Computed values

BaGeO5Si [P21/c], carriers: electrons by hybrid DFT (HSE06) → HSE06 minimum same-k energy spacing from the lowest conduction band to the next near the conduction band minimum (up to 5 eV) 0.70 eV